Formula, Space group, Method, Remark, Result
tetragonal Ba-In-Sn compound Ba3In2Sn2, P4_2/mnm, r2SCAN, -, magnetic moment per formula unit 0.00 μB
orthorhombic lithium cerium hafnium nitride LiCeHf2N4, Cmcm, r2SCAN, -, total magnetic moment 0.77 μB per formula unit
HgNiAs2O7, C2/c, r2SCAN, another spin order may be lower, total spin moment 2.00 μB per formula unit
rhombohedral Cs3SbF6, R3, r2SCAN, -, total magnetic moment 0.00 μB/formula unit
tetragonal lithium samarium iridium oxide LiSm9Ir4O24, I4_1, r2SCAN, 4f moments left out, total spin moment 0.00 μB/formula unit
cubic Mg-Mn-Co-Pt compound MgMnCoPt, F-43m, BEEF-vdW, another spin order may be lower, magnetic moment 4.25 μB/formula unit
CsBiMoO6, Pnma, r²SCAN+U, -, magnetic moment 0.00 μB/formula unit
Y3Fe5O12, Ia-3d, PBE+D3, -, total spin moment per formula unit 5.0 μB